Calculated properties

r²SCAN gives BaAlSi (#187) a shear elastic modulus of 40.7 GPa, a Young's modulus of 96.8 GPa, a Poisson's coefficient ν of 0.19, a crystallographic density D$_{x}$ of 3.82 g/cm³, a bulk modulus of elasticity of 50.9 GPa and a universal anisotropy index A^U of 0.13.
r2SCAN+rVV10 gives C$_{6}$H$_{6}$AgNO$_{2}$ (#14) a principal component of the electric field gradient at the silver site of -15.6 ×10²¹ V/m², an asymmetry parameter of the electric field gradient at Ag of 0.35, a principal component of the electric field gradient at the nitrogen site of -4.47 ×10²¹ V/m², an asymmetry parameter of the electric field gradient at N of 0.94, a N quadrupolar coupling constant C$_{Q}$ (absolute value) of 2.21 MHz and a frequency of the uppermost N NQR line of 2.18 MHz.
HSE06+D3(BJ) gives Mg$_{2}$ScAs$_{2}$ (#164) (-3% (10$\bar{1}$0) biaxial strain) a near-Fermi-level density of states (DOS, window half-width ≈ 0.2 eV) of 0.346 states/eV per atom, a strain energy per atom of 12.90 meV/atom and a mean biaxial stress (tension positive) of -3.746 GPa.
r²SCAN gives Cs$_{2}$In$_{7}$Bi (#115) a principal component of the electric field gradient at the cesium site of -2.00 ×10²¹ V/m², an asymmetry parameter of the electric field gradient at Cs of 0.77, a Cs quadrupolar coupling constant C$_{Q}$ (absolute value) of 0.166 MHz, a frequency of the uppermost Cs NQR line of 0.033 MHz, a principal component of the electric field gradient at the bismuth site of -48.0 ×10²¹ V/m² and an asymmetry parameter of the electric field gradient at Bi of 0.00.
r2SCAN+rVV10 gives Cu(001) on RhSi(001) (FeSi structure) an ideal work of separation of 2.89 J/m^2, an adhesion work (no more than twice the surface energy of the metal) of 2.89 J/m^2, a contact angle of 64 ° and an interfacial distance of 1.76 Å.
r²SCAN predicts that ordered In$_{0.5}$Al$_{0.5}$P (#122) has a (s$_{11}$ + s$_{12}$) at T = 0 K of 8.82 1/TPa, a compliance coefficient S13 (0 K) of -4.53 1/TPa and a compliance coefficient S33 (0 K) of 13.3 1/TPa.
GGA-PBEsol predicts that NaBiHf$_{2}$O$_{6}$ (#44) (+1% axial strain in the [001] direction) has a lowest zone-center optical phonon frequency (negative if imaginary) of -27.20 cm⁻¹.
r2SCAN+rVV10 gives TlAuBr2Cl2 (C2/c) a m$_{e}$* (DOS) of 12 m_e, an effective conduction band density of states (300 K) of 1.1e+21 cm^-3, a gap to the next-higher conduction band of 0.00 eV, a hole mass of 3.2 m_e, a hole density-of-states effective mass of 10 m_e and an effective density of states for holes at T = 300 K of 8.2e+20 cm^-3.
rVV10 predicts that BaSI (#71) has a cell volume per atom of 39.0 Å3/atom.
GGA-PBEsol gives Ti$_{2}$Ru$_{4}$Ni$_{2}$B (#139) a crystallographic density D$_{x}$ of 9.359 g/cm³, an average distance from each atom to its closest neighbor of 2.133 Å, a unit-cell edge length a of 5.534 Å, a c lattice constant of 7.280 Å and an average distance from the Ru site to the atoms in its nearest-neighbour shell of 2.028 Å.
r²SCAN predicts that Sc$_{4}$Ni$_{3}$C$_{5}$ (#12) has a 3d orbital population per Sc atom (occupied states) of 1.8, an occupied Sc 3d band center relative to the Fermi level of -2.62 eV, a 3d orbital population per Ni atom (occupied states) of 8.7, an occupied Ni 3d band center relative to the Fermi level of -2.40 eV, a 2p orbital population per C atom (occupied states) of 3.4 and an occupied C 2p band center relative to the Fermi level of -5.01 eV.
HSE06 with spin–orbit coupling predicts that p-type carriers in SrYSi$_{4}$N$_{7}$ (#186) has a thermoelectric power at 600 K and a carrier density of 1e+18 cm⁻³ of 744 μV/K, a thermoelectric power at 600 K and a carrier density of 1e+19 cm⁻³ of 545 μV/K, a thermoelectric power at 600 K and a carrier density of 1e+20 cm⁻³ of 347 μV/K and a thermoelectric power at 600 K and a carrier density of 1e+21 cm⁻³ of 151 μV/K.
DD-r2SCANH predicts that Be$_{2}$CuGaTe$_{4}$ (#121) has a calculated lowest direct bandgap of 2.349 eV.
HSE gives F substituting for S (F$_{\mathrm{S}}$) in SiSeS (#65) a (0/+1) CTL above the VBM of 1.26 eV, a (0/+1) CTL below the CBM of 1.78 eV, a (−1/0) CTL above the VBM of 1.50 eV and a (−1/0) CTL below the CBM of 1.54 eV.
GGA-PBEsol predicts that Ca2Cu2Ga (Immm) has a B$_{0}$ of 57 GPa.
HSE predicts that Pd3TbBa4O12 (C2/m) (remark: 4f levels left out) has a calculated energy gap for one spin direction of 3.52 eV.
r2SCAN+U gives Zn$_{2}$TaMoO$_{6}$ (#11) an AFM–PM transition temperature T$_{N}$ of 13 K, a mean-field ordering temperature of 32 K, a paramagnetic Curie temperature θ$_{p}$ of -32 K, a magnon energy bandwidth of 5.6 meV and a highest magnon speed of 3.5 km/s.
HSE predicts that Ca substituting for Al next to the N vacancy (Ca$_{\mathrm{Al}}$–V$_{\mathrm{N}}$) in wurtzite aluminium nitride (#186) has a (+1/+2) CTL above the VBM of 1.52 eV, a (+1/+2) CTL below the CBM of 4.08 eV, a (0/+1) CTL above the VBM of 1.77 eV, a (0/+1) CTL below the CBM of 3.83 eV, a (−1/0) CTL above the VBM of 4.61 eV and a (−1/0) CTL below the CBM of 0.98 eV.
r²SCAN gives Zr$_{3}$Cu$_{2}$Zn$_{9}$ (#71) a D(E$_{F}$) of 0.40 per eV per atom.
r2SCAN+rVV10 predicts that amorphous Si58P16Ti15B11 oxide (remark: a learned potential made the glass; the cells have voids) has a longitudinal sound speed c$_{L}$ of 5.18 km/s and a v$_{T}$ of 3.05 km/s.
r²SCAN gives Heusler MnRh$_{2}$Al a net spin moment of 1.08 μB per atom.
r²SCAN predicts that NaLu(SO$_{4}$)$_{2}$ (#11) has a formation enthalpy of -2.22 eV per atom.
r2SCAN+rVV10 with HSE06 band edges predicts that Fm-3m NaCl(110) on I-42d CuInS2(110) has a ΔE$_{v}$ (NaCl relative to CuInS$_{2}$) of -3.08 eV and a ΔE$_{c}$ (NaCl relative to CuInS$_{2}$) of 2.42 eV.
r²SCAN gives Cu$_{2}$CdSiSeS$_{3}$ (#8) (evaluated at temperature T = 600 K) a third-order force as a percentage of the second-order force for classical thermal displacements of 29, a Γ$_{4ph}$ as a percentage of Γ$_{total}$ for heat-carrying phonons of 25 and a 100 × κ$_{C}$/(κ$_{P}$ + κ$_{C}$) of 10.
HSE06 with spin–orbit coupling predicts that PtTi3S8 (R-3m) has a ratio of a-axis electrical conductivity to relaxation time at 600 K without doping of 0.0069 ×10¹⁸ per Ω m s, a ratio of a-axis electrical conductivity to relaxation time at 900 K without doping of 0.16 ×10¹⁸ per Ω m s, a σ$_{cc}$/τ at zero doping and T = 600 K of 0.00074 ×10¹⁸ per Ω m s and a σ$_{cc}$/τ at zero doping and T = 900 K of 0.016 ×10¹⁸ per Ω m s.
PET-MAD-S 1.6 (machine-learned potential) gives Zr$_{8}$AgAuIn$_{2}$ (#12) (remark: without LO-TO splitting) a maximum zone-center phonon frequency (no LO-TO splitting) of 202 cm⁻¹.
r2SCAN+rVV10 with HSE06 band edges gives a native Be interstitial in BeHgTe2 (I-42d) (remark: further charges may be stable) a (0/+2) CTL above the VBM of 0.74 eV and a (0/+2) CTL below the CBM of 1.17 eV.
r2SCAN with spin–orbit coupling predicts that YGaTe$_{3}$ (#40) (remark: The undoped crystal's own electrons and holes change the coefficient by 10 μV/K or more up to 10¹⁸ per cm³ at 600 K and up to 10¹⁹ at 900 K, and the second set's often at heavier doping and lower temperature too. Those values hang on the gap, and on giving electrons and holes the same relaxation time. r2SCAN usually makes a gap too narrow. HSE06 gives these bands a gap of 0.84 eV) has a thermopower of the undoped material at 300 K assuming DOS-proportional scattering of -329 μV/K, a thermopower of the undoped material at 600 K assuming DOS-proportional scattering of -237 μV/K and a thermopower of the undoped material at 900 K assuming DOS-proportional scattering of -168 μV/K.
r2SCAN+rVV10 with HSE06 band edges predicts that F-43m AlP(111)A on P-3m1 MgBr2(0001), fit 2 has a ΔE$_{v}$ (AlP relative to MgBr$_{2}$) of 3.30 eV and a ΔE$_{c}$ (AlP relative to MgBr$_{2}$) of 0.105 eV.
r²SCAN gives Y$_{2}$ScZrN$_{4}$ (#10) a formation enthalpy of -2.02 eV per atom.
HSE gives Rb$_{2}$LiCrI$_{6}$ (#164) a unit-cell edge length a of 8.110 Å, a c lattice constant of 7.083 Å, a crystallographic density D$_{x}$ of 4.080 g/cm³, an average distance from each atom to its closest neighbor of 2.994 Å and a minimum interatomic distance of 2.754 Å.
r²SCAN predicts that cubic perovskite barium lead oxide has a reflectivity (450 nm) of 15 %, a reflectivity (550 nm) of 15 %, a reflectivity (633 nm) of 15 % and a reflectivity (650 nm) of 15 %.